Computed values

PET-MAD-S 1.6 (machine-learned potential) predicts that Cu5W [P6_322] has a volume of the conventional unit cell of 148.1 Å³ and a number of formula units Z of 2.
r²SCAN predicts that ZnTe [F-43m] has a cell volume of 229.0 Å³ and a number of formula units Z of 4.
r²SCAN gives CoCdLi2N2 [Cm] (remark: doubtful: a missing or small moment may come from starting with too little spin, or none) a unit-cell volume (12 atoms) of 134.9 Å³.
PET-OMAD-S (machine-learned potential) gives ordered Rb0.5Li0.5TaO3 [Pmm2] a conventional cell volume (10 atoms) of 127.3 Å³.
PBEsol gives CdGeAs4P2 [P-6m2] a unit cell volume (Z = 1) of 150.0 Å³ and a volume per atom of 18.74 Å³.
HSE06+D3 gives As16S17 [P1] a unit cell volume (Z = 1) of 793.6 Å³.
PBEsol+D3(BJ) predicts that Sn2S3Se [P3m1] has a volume of the conventional unit cell of 130.9 Å³ and a number of formula units Z of 1.
LDA gives NiPt3Te4 [R3m] a volume of the unit cell (hexagonal axes, 24 atoms) of 514.8 Å³ and a volume per atom of 21.45 Å³.
vdW-DF2 gives L12 Ir3Ti a volume of the conventional unit cell (4 atoms) of 62.66 Å³.
PBEsol predicts that GaIn7N8 [P3m1] has a conventional cell volume of 239.8 Å³ and a number of formula units Z of 1.
PBEsol gives MgCN2 [C2/m] a volume of the conventional unit cell (8 atoms) of 86.57 Å³.
SCAN+rVV10 predicts that CsCl-type CsBr [Pm-3m] has a unit cell volume (Z = 1) of 77.74 Å³.
HSEsol predicts that EuK2SiSe5 [P2_1/c] has a unit cell volume (Z = 4) of 1005 Å³.
PBEsol gives V2Ti2C3N [R-3m] a unit cell volume (hexagonal axes, Z = 3) of 219.3 Å³ and a volume per atom of 9.138 Å³.
r²SCAN+U gives MnLiNa2Cl6 [P1] a volume of the unit cell of 225.5 Å³ and a number of formula units Z of 1.
PBEsol predicts that Sn2Cu4La [I4/mcm] has a cell volume (28 atoms) of 497.4 Å³.